Calculated properties

| Compound | Symmetry | System | Functional | Remark | Result | observed |
|---|---|---|---|---|---|---|
| stannite SnCdCu₂S₄ | I4̄2m, no. 121 | pressurized to 3 GPa | LDA | without LO-TO splitting | top optical phonon 362 cm-1 | - |
| In₂O₅P | P1̄, no. 2 | C on the O site, Wyckoff position 2i (0.21, 0.18, 0.71) | r2SCAN with HSE06 band edges | - | transition level above valence band (-1/-2) 2.34 eV; transition level below conduction band (-1/-2) 1.00 eV | - |
| Ir₇La₂ | R3̄m, no. 166 | - | r2SCAN | - | plasma frequency 2.94 eV; rms Fermi velocity 2.63 ×10⁵ m/s; resistivity times mean free path 16.2 ×10⁻¹⁶ Ω m²; lowest plasma frequency 2.46 eV; highest plasma frequency 3.16 eV; resistivity times mean free path along best axis 14.3 ×10⁻¹⁶ Ω m² | - |
| CaCuSeF | P4/nmm | - | r2SCAN | - | strongest infrared line 254 cm-1; strongest infrared line's intensity 480 km/mol; total infrared intensity 1262 km/mol; highest polar longitudinal frequency 431 cm-1 | - |
| CoGd₂Ge₂ | C2/m, no. 12 | - | r2SCAN | - | field gradient Vzz (Co) 4.44 ×10²¹ V/m²; field gradient's asymmetry (Co) 0.95; quadrupole coupling size (Co) 45.1 MHz; highest NQR line (Co) 8.72 MHz | - |
| Y₄BaSi₃O₁₃ | P6₃, no. 173 | - | r2SCAN | - | nearest neighbours (Si–O) 1.62 Å; nearest neighbours (Y–O) 2.19 Å; nearest neighbours (Ba–O) 2.62 Å | - |
| KO | P6̄2m, no. 189 | - | r2SCAN | - | density 2.555 g/cm³; mean distance to the nearest neighbour 2.081 Å; lattice constant a 7.007 Å; lattice constant c 5.053 Å; mean distance from the K site to its 6 nearest neighbours 2.714 Å | KO (Cmce): density 2.4 g/cm³ |
| SbP₂O₆F₂ | P3̄, no. 147 | - | r2SCAN+rVV10 | - | elastic constant (C15) -0.4 GPa | - |